## rhombohedral COSe (R3m), at 1 GPa
HSE06+D3 results
calculated lowest direct bandgap: 5.216 eV
hole effective mass (harmonic mean over directions): 2.068 m_e

## monoclinic PbCd4S3Se2 (C2/m)
r²SCAN0+SOC results
calculated lowest direct bandgap: 2.711 eV